First-principles data

Zn2ZrO4 (C2/m) by MACE-MPA-0 (machine-learned potential) -> minimum optical phonon frequency ω_min at the Γ point (imaginary modes negative) 76.72 cm^-1
CaGd2O4 (Cmcm) by r2SCAN (remark: has imaginary modes; without LO-TO splitting) -> highest phonon wavenumber at q = 0 (without LO–TO splitting) 580 cm^-1